Simulation summary

- VW₁₇Se₃₆ (No. 187): HSE06+D3 cell volume 1015 Å³, number of atoms in the cell 54
- Y₂TiPt₃Si₄ (No. 115): r2SCAN meta-GGA unit cell volume (Z = 1) 174.5 Å³, volume per atom 17.45 Å³
- alpha-Cu₃(AsO₄)₂ (No. 14): r²SCAN+U volume of the conventional unit cell 296.9 Å³, number of formula units Z 2
- Zn₂GeSe₄ (No. 82): r2SCAN meta-GGA unit cell volume (Z = 2) 334.6 Å³, volume per atom 23.90 Å³
- VMo₅ (No. 65): PET-OMat-S (machine-learned potential) cell volume V 184.5 Å³, number of atoms in the cell 12
- ordered Mg₀.₅Cd₀.₅Se (No. 166): DFT (PBEsol) cell volume (hexagonal axes) 256.6 Å³, number of atoms in the cell 12
- YHg (No. 166): DFT (PBEsol) conventional cell volume (hexagonal axes) 160.8 Å³, number of atoms in the cell 6
- TaTiW₂ (No. 44): r2SCAN meta-GGA unit cell volume (8 atoms) 131.8 Å³